DFT results

Calculations on Cd3AsI2Cl (space group Pm) with r2SCAN+rVV10 yield a first-neighbor distance r(Cd–As) of 2.54 Å, a first-neighbor distance r(Cd–Cl) of 2.60 Å and a first-neighbor distance r(Cd–I) of 2.79 Å. With r2SCAN meta-GGA, we obtain for Ru2Zn6Ge (space group C2/m) a first-neighbor distance r(Ru–Ge) of 2.43 Å and a nearest-neighbour spacing d(Zn–Zn) of 2.53 Å.